{"compound": "NiNbSi", "space_group": "Pnma, No. 62", "method": "DFT (PBEsol)", "heat of formation [eV/atom]": -0.80}
{"compound": "LiNbPt6", "space_group": "P4/mmm", "method": "r2SCAN meta-GGA", "heat of formation [eV/atom]": -0.63}